Formula & Space group & Theory & Interband ε2 (0.5 eV) & Interband ε2 (0.75 eV) & Interband ε2 (1 eV) & Interband ε2 (1.25 eV) & Interband ε2 (1.5 eV) & Interband ε2 (2 eV) \\
\hline
Au7SbSr2 & P-4m2 & r²SCAN & 47 & 45 & 36 & 23 & 18 & 14 \\